Within WC, TaCo₂ (Fd3̄m) (remark: doubtful: the smearing may have much effect on the result) is found to have a magnetic moment of 0.00 μB per formula unit.
Within DFT-r2SCAN, LuFe₂Ga₈ (I4/mmm) is found to have a magnetic moment of 0.00 μB per formula unit.
Within DFT-HSE06, hexagonal CsVCl3 (P63/mmc) (remark: not the ground state) is found to have a magnetic moment of 3.0 μB per formula unit.
Within DFT-PBE, TaWNi (P4/nmm) is found to have a magnetic moment of 0.00 μB per formula unit.
GaOF (P41212) was studied in DFT-r2SCAN, where its magnetic moment equals 0.00 μB per formula unit.
Within r2SCAN+rVV10, MgCr2ZrTe5 (P21/m) (remark: the magnetic order is undecided) is found to have a magnetic moment of 6.74 μB per formula unit.
Within OFR2, VRuCoGa (F4̄3m) (remark: other calculations of this phase find no net moment) is found to have a magnetic moment of 1.00 μB per formula unit.
Y15Si9C (P63mc) was studied in DFT-r2SCAN, where its magnetic moment equals 0.81 μB per formula unit.
cesium hexafluorotantalate (Cmmm) was studied in DFT-r2SCAN, where its magnetic moment equals 0.00 μB per formula unit.
Within DFT-r2SCAN, Ni2Fe2Co3 (R3m) (remark: another spin order may be lower) is found to have a magnetic moment of 12.34 μB per formula unit.
Pt₄Si (P4/nmm) was studied in DFT-r2SCAN, where its magnetic moment equals 0.00 μB per formula unit.
Within r2SCAN+rVV10, In₃GaBi₄ (P4̄3m) is found to have a magnetic moment of 0.00 μB per formula unit.